First-principles data

CuLi₂Ge (#194) by rev-vdW-DF2 -> M_tot 0.00 μB per formula unit
Ag₃Na₂KAs₂ (#166) by r2SCAN -> M_tot 0.00 μB per formula unit